DFT results

| Compound | Symmetry | System | Method | Configurational energy relative to the ordered P3m1 structure containing 40% unlike pairs [meV per atom] |
|---|---|---|---|---|
| trigonal In4NP2Sb | No. 156 | P3m1 order with 30% unlike pairs | MACE-MPA-0 (machine-learned potential) | 0.156 |